Computed values

Formula & Symmetry & Theory & Volume of the conventional unit cell [Å³] & Number of formula units Z \\
\hline
InZnPtBa & Cm, No. 8 & DFT (r2SCAN) & 213.3 & 2 \\